When YScPt4Al2 (P-6m2) is calculated with r2SCAN meta-GGA, the unit cell volume (8 atoms) is 142.5 Å³. We ran vdW-DF-C09 on cadmium tantalum oxide (CdTa2O6) (C2/m) and found that its unit cell volume is 238.4 Å³ and its number of atoms in the cell is 18. We ran mBEEF on LaPtAsO (P4/nmm) and found that its unit cell volume (Z = 2) is 149.0 Å³ and its volume per atom is 18.63 Å³. When gallium aluminum nitride (Ga5AlN6) (P3m1) is calculated with GFN1-xTB (tight binding), the unit cell volume is 154.3 Å³ and the number of atoms in the cell is 12. When Fr3RbAu4 (Pmmm) is calculated with r2SCAN meta-GGA, the unit cell volume (Z = 1) is 315.3 Å³. We ran DFT (PBEsol) on Mo2NiPd11Zn2 intermetallic (I4/mmm) and found that its unit cell volume (32 atoms) is 452.8 Å³. We ran DFT (PBEsol) on ZnIn3AsSe4 (P1) and found that its unit cell volume is 243.6 Å³ and its number of atoms in the cell is 9. We ran HSE06 hybrid DFT on copper zinc aluminum sulfide (CuZn2AlS4) (P-42m) and found that its unit cell volume is 154.3 Å³, its number of atoms in the cell is 8 and its volume per atom is 19.29 Å³. We ran AM05 on Pb4S2SeTe (I-4m2) and found that its unit cell volume is 458.3 Å³ and its number of formula units Z is 2. We ran r2SCAN meta-GGA on Ti3Ru2Pt (P4/mmm) and found that its unit cell volume is 88.91 Å³ and its number of atoms in the cell is 6. We ran HSE06 hybrid DFT on Pt2Al3 (C2/m) and found that its unit cell volume (Z = 2) is 159.0 Å³. We ran r2SCAN meta-GGA on Y2NiRu intermetallic (Pm-3m) and found that its unit cell volume is 310.7 Å³, its number of atoms in the cell is 16 and its volume per atom is 19.42 Å³. When Ti2Ni3Cu intermetallic (P-3m1) is calculated with r2SCAN+rVV10, the unit cell volume (Z = 1) is 73.60 Å³ and the volume per atom is 12.27 Å³. We ran r2SCAN+rVV10 on SrLaSe2 (R-3m) and found that its unit cell volume (hexagonal axes) is 347.9 Å³, its number of formula units Z is 3 and its volume per atom is 28.99 Å³. When lanthanum iron platinum oxide (La2FePtO6) (P-1) is calculated with r2SCAN+U, the unit cell volume is 127.2 Å³ and the number of formula units Z is 1. We ran DFT (PBEsol) on MgZn5Se3Te3 (P3m1) and found that its unit cell volume (Z = 1) is 309.8 Å³. When strontium calcium indium nitride (Sr2Ca2In2N) (I4_1/amd) is calculated with r2SCAN meta-GGA, the unit cell volume is 768.6 Å³ and the number of atoms in the cell is 28. We ran r2SCAN meta-GGA on strontium lanthanum silver germanide (SrLaAgGe) (F-43m) and found that its unit cell volume (Z = 4) is 442.1 Å³ and its volume per atom is 27.63 Å³. We ran DFT-LDA on Zr2Al3 (P4/m) and found that its unit cell volume (Z = 2) is 176.7 Å³. We ran PET-OMat-S (machine-learned potential) on In2Ga3BP6 (Pmm2) and found that its unit cell volume (Z = 1) is 249.6 Å³ and its volume per atom is 20.80 Å³. We ran r2SCAN meta-GGA on ScZr3Sb2P2 (Cm) and found that its unit cell volume (Z = 2) is 342.7 Å³. When MgIn9 (P4/mmm) is calculated with r2SCAN+rVV10, the unit cell volume is 250.7 Å³, the number of formula units Z is 1 and the volume per atom is 25.07 Å³. When MgZnGe2As4 (I-4) is calculated with PBEsol+D3(BJ), the unit cell volume is 371.2 Å³ and the number of formula units Z is 2. We ran rev-vdW-DF2 on ceria (CeO2) (Fm-3m) and found that its unit cell volume is 163.1 Å³ and its number of formula units Z is 4. We ran r2SCAN meta-GGA on Sr2ZnGe2Si (P6_3/mmc) and found that its unit cell volume is 293.9 Å³ and its number of formula units Z is 2. We ran r2SCAN meta-GGA on Hf6MnP2 (P-62m) and found that its unit cell volume (Z = 1) is 163.8 Å³ and its volume per atom is 18.20 Å³. When calcium copper antimonide (CaCuSb) (P6_3/mmc) is calculated with r2SCAN meta-GGA, the unit cell volume is 140.1 Å³ and the number of formula units Z is 2. We ran r2SCAN meta-GGA on MgCd3S2Se2 (R3m) and found that its unit cell volume (hexagonal axes) is 633.8 Å³ and its number of formula units Z is 3. We ran r2SCAN meta-GGA on 2H-CuScO2 (P63/mmc) and found that its unit cell volume is 101.7 Å³ and its number of formula units Z is 2. When InOF (R-3m) is calculated with DFT (PBEsol), the unit cell volume (hexagonal axes) is 211.6 Å³ and the number of formula units Z is 6. We ran DFT (PBE) on Ti2CP (P6_3/mmc) and found that its unit cell volume (Z = 2) is 101.0 Å³ and its volume per atom is 12.63 Å³. We ran HSE06 hybrid DFT on Ca2Mg3InZn4 (C222) and found that its unit cell volume is 458.6 Å³ and its number of formula units Z is 2.